CdK₂Ge₂O₆ (C222₁) | DFT-r2SCAN | potassium 3p occupation number per atom 6.0 | K 3p-band center vs. VBM (occupied states) -11.52 eV | cadmium 4d occupation number per atom 9.9 | Cd 4d-band center vs. VBM (occupied states) -6.02 eV | germanium 4s occupation number per atom 0.5 | Ge 4s-band center vs. VBM (occupied states) -6.78 eV
AlAgGeSe₄ (I4̄) | r²SCAN+rVV10 | selenium 4p occupation number per atom 4.5 | Se 4p-band center vs. VBM (occupied states) -2.51 eV
YRh6As4 (P-6m2) | DFT-r2SCAN | arsenic 4p occupation number per atom 3.4 | occupied As 4p band center relative to the Fermi level -5.17 eV
C₁₄H₁₃AgClN₅O₄ (P2₁/m) | r²SCAN+rVV10 | nitrogen 2p occupation number per atom 3.5 | N 2p-band center vs. VBM (occupied states) -4.26 eV | hydrogen 1s occupation number per atom 0.7 | H 1s-band center vs. VBM (occupied states) -6.13 eV | chlorine 3p occupation number per atom 1.4 | Cl 3p-band center vs. VBM (occupied states) -8.37 eV
Al₂Na₇Sb₅ (P2₁/m) | r²SCAN+rVV10 | aluminum 3p occupation number per atom 2.0 | antimony 5s occupation number per atom 1.6 | Sb 5s-band center vs. VBM (occupied states) -8.90 eV | antimony 5p occupation number per atom 4.2 | Sb 5p-band center vs. VBM (occupied states) -2.00 eV
TiHfAs₂Te₂ (Imm2) | DFT-r2SCAN | hafnium 5d occupation number per atom 3.1 | occupied Hf 5d band center relative to the Fermi level -2.91 eV | titanium 3d occupation number per atom 2.9 | occupied Ti 3d band center relative to the Fermi level -1.94 eV | arsenic 4s occupation number per atom 1.7 | occupied As 4s band center relative to the Fermi level -11.00 eV
In₅Ir₂Sr (Immm) | DFT-r2SCAN | iridium 5d occupation number per atom 8.2 | occupied Ir 5d band center relative to the Fermi level -2.33 eV | indium 5s occupation number per atom 1.1 | occupied In 5s band center relative to the Fermi level -5.73 eV | indium 5p occupation number per atom 2.1 | occupied In 5p band center relative to the Fermi level -3.27 eV
CdMgO₂ (Cm) | DFT-r2SCAN | cadmium 4d occupation number per atom 9.9 | Cd 4d-band center vs. VBM (occupied states) -6.37 eV | oxygen 2p occupation number per atom 5.4 | O 2p-band center vs. VBM (occupied states) -1.72 eV
AlAg₃Mg₄ (P4/mmm) | DFT-r2SCAN | silver 4d occupation number per atom 9.9 | occupied Ag 4d band center relative to the Fermi level -5.45 eV | aluminum 3p occupation number per atom 3.1 | occupied Al 3p band center relative to the Fermi level -3.04 eV
AlPtLa₄ (P2₁/m) | DFT-r2SCAN | aluminum 3p occupation number per atom 2.0 | occupied Al 3p band center relative to the Fermi level -1.31 eV
C₁₈H₁₆Cl₂N₄O₂S₂ (P1̄) | r²SCAN+rVV10 | nitrogen 2p occupation number per atom 3.6 | N 2p-band center vs. VBM (occupied states) -5.95 eV | sulfur 3p occupation number per atom 4.4 | S 3p-band center vs. VBM (occupied states) -1.14 eV | chlorine 3p occupation number per atom 5.0 | Cl 3p-band center vs. VBM (occupied states) -3.52 eV
Sr2Mg3Ag2 (C2/m) | DFT-r2SCAN | silver 4d occupation number per atom 9.9 | occupied Ag 4d band center relative to the Fermi level -5.17 eV
AlAuNb₂ (P4/mmm) | DFT-r2SCAN | niobium 4d occupation number per atom 4.3 | occupied Nb 4d band center relative to the Fermi level -2.05 eV | gold 5d occupation number per atom 9.5 | occupied Au 5d band center relative to the Fermi level -5.48 eV | aluminum 3p occupation number per atom 2.4 | occupied Al 3p band center relative to the Fermi level -3.19 eV
RuMnP (Pnma) | DFT-r2SCAN | manganese 3d occupation number per atom 5.5 | occupied Mn 3d band center relative to the Fermi level -3.21 eV | ruthenium 4d occupation number per atom 7.4 | occupied Ru 4d band center relative to the Fermi level -3.27 eV | phosphorus 3p occupation number per atom 3.6 | occupied P 3p band center relative to the Fermi level -5.54 eV
In₃AuSr₃Ge₂ (P6̄2m) | DFT-r2SCAN | gold 5d occupation number per atom 9.6 | occupied Au 5d band center relative to the Fermi level -4.75 eV | indium 5s occupation number per atom 1.3 | occupied In 5s band center relative to the Fermi level -5.44 eV | indium 5p occupation number per atom 2.3 | occupied In 5p band center relative to the Fermi level -2.73 eV
InAcNa₂S₄ (Imma) | DFT-r2SCAN | indium 5s occupation number per atom 0.9 | In 5s-band center vs. VBM (occupied states) -5.19 eV | indium 5p occupation number per atom 1.5 | actinium 6d occupation number per atom 1.8 | actinium 5f occupation number per atom 0.5 | Ac 5f-band center vs. VBM (occupied states) -2.22 eV
Ni₂ZrHf (Amm2) | DFT-r2SCAN | hafnium 5d occupation number per atom 3.1 | occupied Hf 5d band center relative to the Fermi level -2.37 eV | zirconium 4d occupation number per atom 3.2 | occupied Zr 4d band center relative to the Fermi level -2.33 eV | nickel 3d occupation number per atom 8.8 | occupied Ni 3d band center relative to the Fermi level -2.45 eV
PtRhSb₆ (C2/m) | r²SCAN+rVV10 | antimony 5p occupation number per atom 3.2 | occupied Sb 5p band center relative to the Fermi level -3.94 eV
FeCo₄La₂Sr₃O₁₅ (P1) | r²SCAN+U | lanthanum 5d occupation number per atom 1.1 | occupied La 5d band center relative to the Fermi level -3.20 eV | lanthanum 4f occupation number per atom 0.2 | occupied La 4f band center relative to the Fermi level -2.24 eV | cobalt 3d occupation number per atom 6.8 | occupied Co 3d band center relative to the Fermi level -4.62 eV
BiTaHf₂ (P4/mmm) | DFT-r2SCAN | bismuth 6p occupation number per atom 3.5 | occupied Bi 6p band center relative to the Fermi level -3.82 eV
Sc3Rh5Pd2P2 (I4/mmm) | DFT-r2SCAN | scandium 3d occupation number per atom 1.8 | occupied Sc 3d band center relative to the Fermi level -2.41 eV | rhodium 4d occupation number per atom 8.2 | occupied Rh 4d band center relative to the Fermi level -2.80 eV | palladium 4d occupation number per atom 9.3 | occupied Pd 4d band center relative to the Fermi level -2.75 eV
Mg₂BN₂Br (C2/c) | DFT-r2SCAN | boron 2p occupation number per atom 1.4 | B 2p-band center vs. VBM (occupied states) -3.05 eV | nitrogen 2p occupation number per atom 4.6 | N 2p-band center vs. VBM (occupied states) -2.22 eV | bromine 4p occupation number per atom 5.7 | Br 4p-band center vs. VBM (occupied states) -1.95 eV
Ta2Co2InSb (I-42d) | DFT-r2SCAN | tantalum 5d occupation number per atom 4.0 | Ta 5d-band center vs. VBM (occupied states) -2.06 eV | cobalt 3d occupation number per atom 8.0 | Co 3d-band center vs. VBM (occupied states) -1.65 eV | indium 5s occupation number per atom 1.1 | In 5s-band center vs. VBM (occupied states) -6.11 eV
ZnCuPtRh (F4̄3m) | DFT-r2SCAN | zinc 3d occupation number per atom 10 | occupied Zn 3d band center relative to the Fermi level -6.85 eV